{"formula": "ilmenite-type CuVO₃", "sg": "R3̄, no. 148", "xc": "r²SCAN+rVV10, harmonic", "r²SCAN maximum phonon frequency ω_max [cm-1]": 735, "S_vib(298 K, r2SCAN) [J/(mol K)]": 96.0, "largest-magnitude imaginary frequency in the r2SCAN phonon spectrum (shown as negative, 0 if none) [cm-1]": 0, "heat capacity per unit volume at 298 K in the harmonic approximation (r2SCAN+vdW) [MJ/(m³·K)]": 3.249}
{"formula": "CuPt-ordered InSb₀.₅As₀.₅", "sg": "R3m, no. 160", "xc": "r²SCAN+rVV10, harmonic", "r²SCAN maximum phonon frequency ω_max [cm-1]": 218, "S_vib(298 K, r2SCAN) [J/(mol K)]": 82.8, "largest-magnitude imaginary frequency in the r2SCAN phonon spectrum (shown as negative, 0 if none) [cm-1]": 0, "square root of the one-axis MSD of antimony atoms at 0 K calculated with the r²SCAN functional [Å]": 0.0407, "Sb phonon band center from r2SCAN [cm-1]": 128, "antimony mean force constant ⟨F⟩ calculated with r2SCAN [N/m]": 146}
{"formula": "TaNbSe", "sg": "P4/nmm, no. 129", "xc": "r²SCAN+rVV10, harmonic", "r²SCAN maximum phonon frequency ω_max [cm-1]": 247, "S_vib(298 K, r2SCAN) [J/(mol K)]": 100.8, "wavenumber of the largest-magnitude imaginary phonon at the r2SCAN level including dispersion interactions (negative by convention, 0 if none) [cm-1]": 0}
{"formula": "defect chalcopyrite ZnGa₂Te₄", "xc": "r²SCAN+rVV10, harmonic", "r²SCAN maximum phonon frequency ω_max [cm-1]": 226, "S_vib(298 K, r2SCAN) [J/(mol K)]": 287.7, "largest-magnitude imaginary frequency in the r2SCAN phonon spectrum (shown as negative, 0 if none) [cm-1]": 0, "square root of the one-axis MSD of tellurium atoms at 0 K calculated with the r²SCAN functional [Å]": 0.0403, "Te phonon band center from r2SCAN [cm-1]": 109, "tellurium mean force constant ⟨F⟩ calculated with r2SCAN [N/m]": 113}
{"formula": "TlBaAg₂Te₄", "sg": "I4mm, no. 107", "xc": "r²SCAN+rVV10, harmonic", "r²SCAN maximum phonon frequency ω_max [cm-1]": 133, "S_vib(298 K, r2SCAN) [J/(mol K)]": 424.0, "largest-magnitude imaginary frequency in the r2SCAN phonon spectrum (shown as negative, 0 if none) [cm-1]": 0, "square root of the one-axis MSD of tellurium atoms at 0 K calculated with the r²SCAN functional [Å]": 0.0434, "Te phonon band center from r2SCAN [cm-1]": 88, "tellurium mean force constant ⟨F⟩ calculated with r2SCAN [N/m]": 66}
{"formula": "ordered Cd₀.₅Zn₀.₅S", "sg": "Pmn2₁, no. 31", "xc": "r²SCAN+rVV10, harmonic", "r²SCAN maximum phonon frequency ω_max [cm-1]": 334, "S_vib(298 K, r2SCAN) [J/(mol K)]": 65.6, "largest-magnitude imaginary frequency in the r2SCAN phonon spectrum (shown as negative, 0 if none) [cm-1]": 0, "Zn phonon band center from r2SCAN [cm-1]": 147, "zinc mean force constant ⟨F⟩ calculated with r2SCAN [N/m]": 106}
{"formula": "ordered OsTe₀.₇₅Se₁.₂₅", "sg": "Pm, no. 6", "xc": "r²SCAN+rVV10, harmonic", "r²SCAN maximum phonon frequency ω_max [cm-1]": 278, "S_vib(298 K, r2SCAN) [J/(mol K)]": 91.8, "largest-magnitude imaginary frequency in the r2SCAN phonon spectrum (shown as negative, 0 if none) [cm-1]": 0, "square root of the one-axis MSD of tellurium atoms at 0 K calculated with the r²SCAN functional [Å]": 0.0293, "Te phonon band center from r2SCAN [cm-1]": 178, "tellurium mean force constant ⟨F⟩ calculated with r2SCAN [N/m]": 261}
{"formula": "La5Zn2O2", "sg": "Ima2", "xc": "r²SCAN+rVV10, harmonic", "r²SCAN maximum phonon frequency ω_max [cm-1]": 403, "S_vib(298 K, r2SCAN) [J/(mol K)]": 360.9, "largest-magnitude imaginary frequency in the r2SCAN phonon spectrum (shown as negative, 0 if none) [cm-1]": 0, "RMS displacement of Zn along one axis at 0 K (r2SCAN+rVV10) [Å]": 0.0546, "Zn phonon band center from r2SCAN [cm-1]": 107, "zinc mean force constant ⟨F⟩ calculated with r2SCAN [N/m]": 51}
{"formula": "Ca₂V₂O₇", "sg": "P1̄, no. 2", "experiment": "standard entropy 220.5 J/(mol K) (298 K)", "xc": "r²SCAN+rVV10, harmonic", "r²SCAN maximum phonon frequency ω_max [cm-1]": 998, "S_vib(298 K, r2SCAN) [J/(mol K)]": 211, "largest-magnitude imaginary frequency in the r2SCAN phonon spectrum (shown as negative, 0 if none) [cm-1]": 0, "heat capacity per unit volume at 298 K in the harmonic approximation (r2SCAN+vdW) [MJ/(m³·K)]": 2.374}
{"formula": "1T-RhTe₂", "sg": "P3̄m1, no. 164", "xc": "r²SCAN+rVV10, harmonic", "r²SCAN maximum phonon frequency ω_max [cm-1]": 198, "S_vib(298 K, r2SCAN) [J/(mol K)]": 119.7, "wavenumber of the largest-magnitude imaginary phonon at the r2SCAN level including dispersion interactions (negative by convention, 0 if none) [cm-1]": 0}